Calculated properties

Ga4Al4TeSe7 (P3m1) was studied in HSE06+D3(BJ), where its lowest zone-center optical phonon frequency (negative if imaginary) equals 15.83 cm^-1.
A Si_{B} center in BaGa(BO3)F2 (P6_3/m) was studied in DD-RSH-CAM, where its (+/-) level relative to the valence band maximum equals 7.85 eV and its (+/-) level's depth below the conduction band minimum equals 1.84 eV.